DFT results

- intermetallic Pd<sub>2</sub>PtTl<sub>3</sub> in P-3m1, No. 164: r2SCAN meta-GGA net moment 0.00 μB/atom
- Pb2In2Sb2Te3 in R-3m: r2SCAN+rVV10 net moment 0.00 μB/atom
- sodium chromium oxide NaCr<sub>2</sub>O<sub>4</sub> in Pnma, No. 62: r2SCAN meta-GGA net moment 0.71 μB/atom
- trititanium pentoxide (Ti<sub>3</sub>O<sub>5</sub>) in C2/m, No. 12: r2SCAN+rVV10 net moment 0.00 μB/atom
- KHgSnF6 in P-1: r2SCAN meta-GGA net moment 0.00 μB/atom
- BiSbTeSe<sub>2</sub> in R3m, No. 160: r2SCAN+rVV10 net moment 0.00 μB/atom
- Ga<sub>2</sub>SiAsSe<sub>2</sub> in P3m1, No. 156: r2SCAN+rVV10 net moment 0.00 μB/atom
- CsMn4P3 in P4/mmm: r2SCAN+rVV10 net moment 0.00 μB/atom
- scandium zirconium germanide ScZrGe<sub>3</sub> in Pmmn, No. 59: r2SCAN meta-GGA net moment 0.00 μB/atom
- intermetallic ScPt<sub>2</sub>Zn in Fm-3m, No. 225: r2SCAN meta-GGA net moment 0.00 μB/atom
- CsRbMoO4 in P3m1: r2SCAN meta-GGA net moment 0.00 μB/atom
- intermetallic CeZrOs<sub>4</sub> in P-3m1, No. 164: DFT (PBE) net moment 0.00 μB/atom
- CoTaO4 in I41md: r2SCAN meta-GGA net moment 0.00 μB/atom
- alpha-MgH2 in P42/mnm: HSE06 hybrid DFT net moment 0.00 μB/atom
- intermetallic Ti<sub>2</sub>Nb<sub>7</sub>Cu in R-3m, No. 166: r2SCAN meta-GGA (remark: the magnetic order is undecided) net moment 0.00 μB/atom
- intermetallic RaCaSn in Pnma, No. 62: r2SCAN meta-GGA net moment 0.00 μB/atom
- lithium strontium antimonide LiSrSb in Pnma, No. 62: HSE06+D3 net moment 0.00 μB/atom
- mercury zirconium nitride Hg<sub>2</sub>Zr<sub>5</sub>N<sub>4</sub> in R-3m, No. 166: r2SCAN meta-GGA net moment 0.00 μB/atom
- coesite (silica) in C2/c, No. 15: r2SCAN meta-GGA net moment 0.00 μB/atom
- sodium gold sulfide NaAuS<sub>2</sub> in Amm2, No. 38: r2SCAN meta-GGA net moment 0.00 μB/atom
- U2BC in P21/m: r2SCAN meta-GGA (remark: the magnetic order is undecided) net moment 0.00 μB/atom
- AgMgO2 in P63/mmc: r2SCAN meta-GGA (remark: the magnetic order is undecided) net moment 0.10 μB/atom
- LaReB4 in Cmmm: r2SCAN meta-GGA net moment 0.00 μB/atom
- barium aluminum lead hydride BaAlPbH in P3m1, No. 156: HSE06 hybrid DFT net moment 0.00 μB/atom